First-principles data

Crystal	Space group	Theory	Direct absorption onset at α = 1 μm⁻¹ [eV]	Computed onset energy in excess of the band gap Eg [eV]	Direct absorption onset at α = 10 μm⁻¹ [eV]	Linear absorption coefficient (direct transitions, 589 nm) [per μm]	Ideal solar cell efficiency η (thickness L = 0.5 μm, direct absorption) [%]
C18H15FO	Pc	r2SCAN+rVV10 shifted to the HSE06 gap	4.55	0.01	4.59	0.00	0.0